Calculated properties

ScRhCu2 [P4/mmm, No. 123] | PBEsol+DMFT | electronic heat capacity coefficient γ 1.592 mJ/(mol K²)
Mo2CoP [Amm2, No. 38] | PBEsol+DMFT | electronic heat capacity coefficient γ 2.440 mJ/(mol K²)
TiGaAl [P-6m2, No. 187] | PBEsol+DMFT | electronic heat capacity coefficient γ 7.833 mJ/(mol K²)
CoNi2Cu3Zn3Al3 [Cmm2, No. 35] | PBEsol+DMFT | electronic heat capacity coefficient γ 17.45 mJ/(mol K²)
Z phase (NbCrN), -1% uniaxial strain along [001] | PBEsol+DMFT | electronic heat capacity coefficient γ 3.111 mJ/(mol K²)
MgTi2Pt2 [Immm] | PBEsol+DMFT | electronic heat capacity coefficient γ 26.170 mJ/(mol K²)
1T-TiSe2 | PBEsol+DMFT | electronic heat capacity coefficient γ 1.713 mJ/(mol K²)
Mo3W5 [Im-3m] | PBEsol+DMFT | electronic heat capacity coefficient γ 10.120 mJ/(mol K²)
CoPtAl2 [P21, No. 4], -0.75% uniaxial strain along [100] | PBEsol+DMFT | electronic heat capacity coefficient γ 12.136 mJ/(mol K²)
MnCoS2 [P-4m2, No. 115], ultrathin sheet, 3 layers | PBEsol+DMFT | electronic heat capacity coefficient γ 12.360 mJ/(mol K²)
Hf4FeCu3 [P4/mmm, No. 123] | PBEsol+DMFT | electronic heat capacity coefficient γ 31.864 mJ/(mol K²)
Pt4NiCu5 [P4/mmm, No. 123] | PBEsol+DMFT | electronic heat capacity coefficient γ 27.68 mJ/(mol K²)